First-principles data

DFT-HSE06 run on KNpTaO6 in Imma, No. 74 finished: computed band gap = 3.45 eV
DFT-HSE06 run on K8OI3Br3 in R-3m, No. 166 finished: computed band gap = 3.22 eV